Computed values

compound; symmetry; functional; result
Ti₃NbNi₂Al₆; P2/m, No. 10; DFT-PBEsol; unit cell volume (12 atoms) 175.1 Å³
ZrMo₃Te₈; Pm, No. 6; rVV10; "volume of the unit cell 327.2 Å³; number of formula units Z 1; volume per atom 27.27 Å³"
Y7Sn3C2; I4/mmm; DFT (r2SCAN); cell volume (24 atoms) 599.8 Å³
KCa4Sb3; P4/mmm; hybrid DFT (HSE06); cell volume (Z = 1) 325.5 Å³